{"compound": "rhombohedral MnCrTi2O6", "space_group": "R3", "method": "MACE-MPA-0 (machine-learned potential)", "unit cell volume (hexagonal axes) [Å³]": 337.7, "number of atoms in the cell": 30}
{"compound": "AuF", "space_group": "Fm-3m", "method": "r2SCAN meta-GGA", "volume of the unit cell [Å³]": 123.3, "number of atoms in the cell": 8}
{"compound": "NaBaBi", "space_group": "Pnma", "method": "r2SCAN+rVV10", "unit cell volume (12 atoms) [Å³]": 433.1, "volume per atom [Å³]": 36.09}
{"compound": "TiNbO4", "space_group": "I-4m2", "method": "DFT (PBEsol)", "unit cell volume [Å³]": 145.6, "number of formula units Z": 2}
{"compound": "RbCo2MnBr8", "space_group": "R-3", "method": "r2SCAN+U+rVV10", "cell volume (hexagonal axes, 36 atoms) [Å³]": 1041}
{"compound": "monoclinic K2Hg3Pb2S8", "space_group": "C2", "method": "r2SCAN+D3(BJ)", "unit cell volume [Å³]": 845.7, "number of formula units Z": 2}
{"compound": "hexagonal Hf3C2", "space_group": "P6_3/mmc", "method": "SevenNet-0 (machine-learned potential)", "unit cell volume (Z = 2) [Å³]": 156.7, "volume per atom [Å³]": 15.67}
{"compound": "monoclinic Na5CaDy3Cl16", "space_group": "P2", "method": "r2SCAN+rVV10", "cell volume V (Z = 1) [Å³]": 689.5, "volume per atom [Å³]": 27.58}